With r2SCAN, we obtain for orthorhombic CaRh₃Sn₆ (Cmcm) a Ca-site V_zz of -1.12 ×10²¹ V/m², an asymmetry parameter η of the Ca EFG tensor of 0.33, a modulus of the calcium nuclear quadrupole coupling e²Qq/h of 1.10 MHz and a highest pure quadrupole resonance frequency of calcium of 0.233 MHz. With r2SCAN, we obtain for Na2PuSnS4 (P2/m) a Sn-site V_zz of 1.43 ×10²¹ V/m² and an asymmetry parameter η of the Sn EFG tensor of 0.26.